Hg2MnTh6 [P-62m]
functional: r2SCAN meta-GGA
volume: 28.1 Å³ per atom